r²SCAN+rVV10 gives C14H18CoN12O8 (space group No. 2) an energy above hull of 236 meV/atom, a cohesive energy of 4.75 eV/atom and a density of 1.73 g/cm³. DFT-r2SCAN predicts that GaAlN2 (space group P3m1) has a mean linear thermal expansion (1000 K) of 5.7 ppm/K and a mean linear thermal expansion (1300 K) of 5.8 ppm/K. DFT-r2SCAN predicts that Be3In2O4 (space group No. 194) has a magnetic moment of 0.00 μB/atom. DFT-r2SCAN gives NbRh2Cu (space group No. 123) a resistivity times mean free path along worst axis of 24.6 ×10⁻¹⁶ Ω m².